Computed values

formula; symmetry; functional; conventional cell volume (Z = 2) [Å³]; volume per atom [Å³]
SnZnTe₂; #156; r2SCAN+rVV10; 265.8; 33.22